Simulation summary

crystal & space group & method & C_p at 300 K (MLIP) [J/(mol K)] & experiment \\
\hline
Cu3InMg4Pd2 & #123 & a learned potential, quasi-harmonic to first order, at constant pressure, on a structure that the potential relaxed and DFT didn't & 244 & - \\
BaPd5P3 & Cmcm & a learned potential, quasi-harmonic to first order, at constant pressure, on a structure that the potential relaxed and DFT didn't & 215.1 & - \\
BaGe2O7Zn2 & #63 & a learned potential, quasi-harmonic to first order, at constant pressure, on a structure that the potential relaxed and DFT didn't & 227 & - \\
Au3Ba4 & #220 & a learned potential, quasi-harmonic to first order, at constant pressure, on a structure that the potential relaxed and DFT didn't & 177.1 & - \\
K3YB2O6 & Pbcn & a learned potential, quasi-harmonic to first order, at constant pressure, on a structure that the potential relaxed and DFT didn't & 216 & - \\
LuMnC2 & Pnma & a learned potential, quasi-harmonic to first order, at constant pressure, on a structure that the potential relaxed and DFT didn't & 78.8 & - \\
CoNbO4 & #12 & PET-OMAD, quasi-harmonic to first order, at constant pressure (on a structure that the potential relaxed and DFT didn't) & 108.0 & - \\
Pb2Pd3S2 & #166 & PET-OMAD, quasi-harmonic to first order, at constant pressure (on a structure that the potential relaxed and DFT didn't) & 169.4 & - \\
CRe3 & #194 & a learned potential, quasi-harmonic to first order, at constant pressure, on a structure that the potential relaxed and DFT didn't & 86.0 & - \\
Ni11P5 & #1 & PET-OMAD, quasi-harmonic to first order, at constant pressure (on a structure that the potential relaxed and DFT didn't) & 360 & - \\
B2CrO6Sr2 & #12 & a learned potential, quasi-harmonic to first order, at constant pressure, on a structure that the potential relaxed and DFT didn't & 191 & - \\
MoScSi & #189 & PET-OMAD, quasi-harmonic to first order, at constant pressure (on a structure that the potential relaxed and DFT didn't) & 67.8 & - \\
Na2O5PbSr2 & #12 & a learned potential, quasi-harmonic to first order, at constant pressure, on a structure that the potential relaxed and DFT didn't & 220 & - \\
B4CoTh & #65 & PET-MAD, quasi-harmonic to first order, at constant pressure, on a structure that the potential relaxed and DFT didn't & 109.2 & - \\
B3CoNb & #63 & a learned potential, quasi-harmonic to first order, at constant pressure, on a structure that the potential relaxed and DFT didn't & 84.5 & - \\
Th4Pa3Ru3 & P63mc & PET-OMat, quasi-harmonic to first order, at constant pressure, on a structure that the potential relaxed and DFT didn't & 250 & - \\
perovskite potassium magnesium fluoride (KMgF3) & #221 & a learned potential, quasi-harmonic to first order, at constant pressure, on a structure that the potential relaxed and DFT didn't & 109.0 & - \\
lithium nitrate (LiNO3) & #167 & PET-OMAD, quasi-harmonic to first order, at constant pressure (on a structure that the potential relaxed and DFT didn't) & 84.0 & heat capacity 83.3 J/(mol K) (298 K) \\
CoF5Li3 & #4 & a learned potential, quasi-harmonic to first order, at constant pressure, on a structure that the potential relaxed and DFT didn't & 191.7 & - \\
CaGeHg & #189 & PET-OMAD, quasi-harmonic to first order, at constant pressure (on a structure that the potential relaxed and DFT didn't) & 75.0 & - \\
SiP2 & Pmc21 & a learned potential, quasi-harmonic to first order, at constant pressure, on a structure that the potential relaxed and DFT didn't & 60.3 & - \\
lithium metaborate (LiBO2) & #33 & PET-OMAD, quasi-harmonic to first order, at constant pressure (on a structure that the potential relaxed and DFT didn't) & 56.0 & LiBO2 (P21/c): heat capacity 60.37 J/(mol K) (298.15 K) \\
K2O5PbSr2 & #2 & a learned potential, quasi-harmonic to first order, at constant pressure, on a structure that the potential relaxed and DFT didn't & 223 & - \\
K5P3Sr2 & #186 & a learned potential, quasi-harmonic to first order, at constant pressure, on a structure that the potential relaxed and DFT didn't & 247 & - \\
yttrium monosilicide (YSi) & #63 & a learned potential, quasi-harmonic to first order, at constant pressure, on a structure that the potential relaxed and DFT didn't & 46.0 & - \\
Bi3CuZr5 & #193 & a learned potential, quasi-harmonic to first order, at constant pressure, on a structure that the potential relaxed and DFT didn't & 219.6 & - \\
K4OBr2 & I4/mmm & PET-MAD, quasi-harmonic to first order, at constant pressure, on a structure that the potential relaxed and DFT didn't & 174.3 & - \\
Cs2S & Fm-3m & a learned potential, quasi-harmonic to first order, at constant pressure, on a structure that the potential relaxed and DFT didn't & 75.9 & - \\
Hg3Pb4 & #220 & a learned potential, quasi-harmonic to first order, at constant pressure, on a structure that the potential relaxed and DFT didn't & 182.7 & - \\
B4CZr3 & #166 & a learned potential, quasi-harmonic to first order, at constant pressure, on a structure that the potential relaxed and DFT didn't & 135.2 & - \\
Y3Tc5NiSi6 & F222 & PET-OMAD, quasi-harmonic to first order, at constant pressure (on a structure that the potential relaxed and DFT didn't) & 336 & - \\
Mg2PdPrZn2 & #38 & a learned potential, quasi-harmonic to first order, at constant pressure, on a structure that the potential relaxed and DFT didn't & 146.4 & - \\